Simulation summary

r2SCAN predicts that Al3Pt2Ba (space group #63) has a shear modulus of 54.0 GPa, an E-modulus of 138 GPa, a Poisson's ratio ν of 0.28, a ρ_calc of 8.40 g/cm³, an inverse volume compressibility of 103 GPa and a universal anisotropy index A^U of 0.65.

r2SCAN gives GaTiCo2 (space group #225) a shear modulus of 110 GPa, an E-modulus of 274 GPa, a Poisson's ratio ν of 0.24, a ρ_calc of 7.94 g/cm³, an inverse volume compressibility of 176 GPa and a universal anisotropy index A^U of 0.32.

r2SCAN gives MnCa3N3 (space group #63) a shear modulus of 56.0 GPa, an E-modulus of 141 GPa, a Poisson's ratio ν of 0.25, a ρ_calc of 3.39 g/cm³, an inverse volume compressibility of 95.3 GPa and a universal anisotropy index A^U of 0.15.

r2SCAN gives ordered LaIn0.2Ga0.8 (space group #123) a shear modulus of 27.2 GPa, an E-modulus of 70.0 GPa, a Poisson's ratio ν of 0.29, a ρ_calc of 6.54 g/cm³, an inverse volume compressibility of 55.3 GPa and a universal anisotropy index A^U of 1.6.

r2SCAN gives Al2V3TaTiC3 (space group #160) a shear modulus of 146 GPa and an E-modulus of 352 GPa.

r2SCAN predicts that AuCoHf4 (space group #123) has a shear modulus of 62.5 GPa, an E-modulus of 163 GPa, a Poisson's ratio ν of 0.30, a ρ_calc of 14.1 g/cm³, an inverse volume compressibility of 137 GPa and a universal anisotropy index A^U of 0.83.

r2SCAN gives VAcO3 (space group #221) a shear modulus of 104 GPa and an E-modulus of 264 GPa.

r2SCAN predicts that FeMn2GeN (space group #123) has a shear modulus of 63.9 GPa, an E-modulus of 162 GPa, a Poisson's ratio ν of 0.27, a ρ_calc of 6.86 g/cm³, an inverse volume compressibility of 115 GPa and a universal anisotropy index A^U of 0.69.

r2SCAN gives Cs2CrO4 (space group Pnma) a shear modulus of 12.0 GPa, an E-modulus of 31.1 GPa, a Poisson's ratio ν of 0.30, a ρ_calc of 4.25 g/cm³, an inverse volume compressibility of 25.4 GPa and a universal anisotropy index A^U of 0.02. Experimentally, Cs2CrO4 (Pnma) has a density of 4.237 g/cm³.

r2SCAN+rVV10 gives Bi3Ca9N2 (space group #164) a shear modulus of 34.0 GPa, an E-modulus of 81.9 GPa, a Poisson's ratio ν of 0.20, a ρ_calc of 4.71 g/cm³, an inverse volume compressibility of 46.2 GPa and a universal anisotropy index A^U of 0.42.

r2SCAN gives SrCaGa3 (space group Cmcm) a shear modulus of 32.2 GPa, an E-modulus of 77.9 GPa, a Poisson's ratio ν of 0.21, a ρ_calc of 4.30 g/cm³, an inverse volume compressibility of 44.1 GPa and a universal anisotropy index A^U of 0.10.

r2SCAN gives Ti5Zn2Sn (space group I4/mmm) a shear modulus of 59.6 GPa, an E-modulus of 152 GPa, a Poisson's ratio ν of 0.28, a ρ_calc of 6.04 g/cm³, an inverse volume compressibility of 115 GPa and a universal anisotropy index A^U of 1.8.

r2SCAN predicts that TiMnGa2 (space group P4/mmm) has a shear modulus of 73.2 GPa, an E-modulus of 178 GPa, a Poisson's ratio ν of 0.22, a ρ_calc of 6.75 g/cm³, an inverse volume compressibility of 105 GPa and a universal anisotropy index A^U of 0.32.

r2SCAN+rVV10 gives hexagonal antiperovskite Ba3SbN a shear modulus of 16.3 GPa, an E-modulus of 41.7 GPa, a Poisson's ratio ν of 0.28, a ρ_calc of 5.59 g/cm³, an inverse volume compressibility of 31.3 GPa and a universal anisotropy index A^U of 2.9.

r2SCAN predicts that Ga3NiMg2 (space group #63) has a shear modulus of 36.6 GPa, an E-modulus of 96.2 GPa, a Poisson's ratio ν of 0.31, a ρ_calc of 5.53 g/cm³, an inverse volume compressibility of 85.6 GPa and a universal anisotropy index A^U of 0.71.

r2SCAN predicts that AgMnTiS4 (space group Imma) has a shear modulus of 19.6 GPa, an E-modulus of 54.2 GPa, a Poisson's ratio ν of 0.39, a ρ_calc of 4.13 g/cm³, an inverse volume compressibility of 79.1 GPa and a universal anisotropy index A^U of 1.8.

r2SCAN+U predicts that AgFeC2O6 (space group #148) has a shear modulus of 33.4 GPa, an E-modulus of 88.8 GPa, a Poisson's ratio ν of 0.33, a ρ_calc of 4.34 g/cm³, an inverse volume compressibility of 76.1 GPa and a universal anisotropy index A^U of 2.4.

r2SCAN gives Ag3SiO4 (space group #161) a shear modulus of 23 GPa and an E-modulus of 65 GPa.

r2SCAN predicts that Ra2GeO4 (space group #55) has a shear modulus of 28 GPa and an E-modulus of 74 GPa.

r2SCAN predicts that Sc2SbSe (space group P-6m2) has a shear modulus of 46.7 GPa, an E-modulus of 116 GPa, a Poisson's ratio ν of 0.24, a ρ_calc of 5.15 g/cm³, an inverse volume compressibility of 73.8 GPa and a universal anisotropy index A^U of 0.35.

r2SCAN+U gives AgTiF6 (space group P-1) a shear modulus of 14 GPa and an E-modulus of 35 GPa.

r2SCAN predicts that BiAgPt (space group #216) has a shear modulus of 14.0 GPa, an E-modulus of 40.2 GPa, a Poisson's ratio ν of 0.43, a ρ_calc of 12.5 g/cm³, an inverse volume compressibility of 102 GPa and a universal anisotropy index A^U of 0.01.

r2SCAN+rVV10 gives C14H9CuN6S (space group #2) a shear modulus of 7.2 GPa, an E-modulus of 19.1 GPa, a Poisson's ratio ν of 0.32, a ρ_calc of 1.84 g/cm³, an inverse volume compressibility of 13.9 GPa and a universal anisotropy index A^U of 7.9.

r2SCAN+rVV10 gives Nb2CuSe4 (space group #156) a shear modulus of 30.4 GPa, an E-modulus of 78.2 GPa, a Poisson's ratio ν of 0.29, a ρ_calc of 6.61 g/cm³, an inverse volume compressibility of 58.4 GPa and a universal anisotropy index A^U of 2.6.

r2SCAN gives CrGe2 (space group #140) a shear modulus of 75 GPa and an E-modulus of 165 GPa.

r2SCAN predicts that CuNi (space group #8) has a shear modulus of 69.6 GPa, an E-modulus of 186 GPa, a Poisson's ratio ν of 0.33, a ρ_calc of 9.28 g/cm³, an inverse volume compressibility of 188 GPa and a universal anisotropy index A^U of 0.39. Experimentally, Cu0.5Ni0.5 (alloy, Fm-3m) has a Young's modulus of 200 GPa (film, homogeneous annealed foil, (111) texture, in-plane, microtensile test).

r2SCAN+rVV10 gives PaLi2Cl6 (space group #163) a shear modulus of 13 GPa and an E-modulus of 32 GPa.

r2SCAN predicts that double perovskite TaAlSr2O6 (space group #225) has a shear modulus of 119 GPa and an E-modulus of 296 GPa.

r2SCAN gives Cr2NiS4 (space group #12) a shear modulus of 54.6 GPa, an E-modulus of 134 GPa, a Poisson's ratio ν of 0.23, a ρ_calc of 4.28 g/cm³, an inverse volume compressibility of 80.0 GPa and a universal anisotropy index A^U of 0.32.

r2SCAN predicts that SnMnAgS4 (space group #74) has a shear modulus of 24.3 GPa, an E-modulus of 65.4 GPa, a Poisson's ratio ν of 0.34, a ρ_calc of 4.63 g/cm³, an inverse volume compressibility of 68.8 GPa and a universal anisotropy index A^U of 1.1.

r2SCAN gives IrSr3NaO6 (space group #167) a shear modulus of 56.8 GPa, an E-modulus of 144 GPa, a Poisson's ratio ν of 0.27, a ρ_calc of 6.17 g/cm³, an inverse volume compressibility of 105 GPa and a universal anisotropy index A^U of 0.07.

r2SCAN predicts that FeKOS (space group #63) has a shear modulus of 26 GPa and an E-modulus of 63 GPa.